DFT results

Compound & Space group & Functional & Remark & Result \\
\hline
TaNbC$_{2}$ & P$\bar{6}$m2, hexagonal & MACE-MPA-0 (machine-learned potential) & - & unit-cell volume (4 atoms) 46.88 Å³ \\
CaO (calcium oxide) & P6$_{3}$/mmc, hexagonal & PET-MAD-S 1.6 (machine-learned potential) & - & unit-cell volume (4 atoms) 55.09 Å³ \\
LaPd4Al3 & R-3m & PET-OMat-S (machine-learned potential) & - & unit-cell volume (hexagonal axes) 431.6 Å³; number of formula units Z 3 \\
Ga$_{6}$SbAs$_{5}$ & P3m1, trigonal & MS2 & - & unit-cell volume 286.7 Å³; number of atoms in the cell 12 \\
rock-salt titanium carbide & - & MS-B86bl & - & unit-cell volume (8 atoms) 81.73 Å³ \\
Ti$_{3}$MoSi$_{4}$ & Pmmm, orthorhombic & DFT-LDA & - & unit-cell volume 110.9 Å³; number of atoms in the cell 8; volume per atom 13.87 Å³ \\
Th$_{3}$Pd$_{2}$Ga$_{9}$ & Immm, orthorhombic & DFT (r2SCAN) & - & unit-cell volume 544.0 Å³; number of formula units Z 2 \\
RbNaZnO$_{2}$ & I4mm, tetragonal & DFT-LDA & - & unit-cell volume (Z = 2) 185.0 Å³; volume per atom 18.50 Å³ \\
BaI$_{2}$ (barium iodide) & P4/nmm, tetragonal & vdW-DF-cx & - & unit-cell volume 251.8 Å³; number of formula units Z 2 \\
Ge$_{4}$Sn$_{2}$S$_{3}$Se$_{3}$ & Cm, monoclinic & DFT (PBEsol) & - & unit-cell volume (Z = 2) 535.0 Å³; volume per atom 22.29 Å³ \\
Au$_{2}$HgSiSSe$_{3}$ & Cm, monoclinic & hybrid DFT (HSE06) & doubtful: it relaxed to a cell whose proportions differ from the given one's by over 8% & unit-cell volume 421.6 Å³; number of atoms in the cell 16; volume per atom 26.35 Å³ \\
AlO (aluminum monoxide) & I4/mmm, tetragonal & DFT-LDA & - & unit-cell volume (Z = 4) 99.97 Å³ \\
SnGeC$_{2}$ & R3m, rhombohedral & PET-OMAD-S (machine-learned potential) & - & unit-cell volume (hexagonal axes) 167.1 Å³; number of formula units Z 3 \\
Nb2Au & I4/mmm & DFT (r2SCAN) & - & unit-cell volume 107.6 Å³; number of atoms in the cell 6 \\
AgPbAs & P4$_{2}$/mmc, tetragonal & optB88-vdW & - & unit-cell volume (6 atoms) 181.6 Å³; volume per atom 30.27 Å³ \\
Pd3Ni3Zn2N2 & P4mm & DFT (PBEsol) & - & unit-cell volume 120.6 Å³; number of formula units Z 1; volume per atom 12.06 Å³ \\
ZrTiC & C2/m & DFT (PBEsol) & - & unit-cell volume 177.8 Å³; number of atoms in the cell 12 \\
HgAsP & I2$_{1}$2$_{1}$2$_{1}$, orthorhombic & DFT (PBEsol) & - & unit-cell volume (12 atoms) 282.6 Å³ \\
PbZnAsI & Pmm2, orthorhombic & DFT (PBEsol) & - & unit-cell volume (4 atoms) 133.3 Å³ \\
ZrTiSnS$_{6}$ & R3, rhombohedral & PET-OMAD-S+D3(BJ) (machine-learned potential) & doubtful: it relaxed to a cell whose proportions differ from the given one's by over 8% & unit-cell volume (hexagonal axes) 529.1 Å³; number of formula units Z 3; volume per atom 19.59 Å³ \\
Li$_{6}$FeO$_{4}$ & P4$_{2}$/nmc, tetragonal & r2SCAN+U & - & unit-cell volume 198.9 Å³; number of formula units Z 2 \\
Ge$_{2}$SiF$_{8}$ & C2/m, monoclinic & r2SCAN+rVV10 & - & unit-cell volume 319.2 Å³; number of atoms in the cell 22 \\
PbCd4S3Se2 & C2/m & DFT (PBEsol) & - & unit-cell volume 437.4 Å³; number of formula units Z 2 \\
NaSrP$_{3}$O$_{9}$ & P$\bar{1}$, triclinic & DFT (r2SCAN) & - & unit-cell volume 368.5 Å³; number of atoms in the cell 28 \\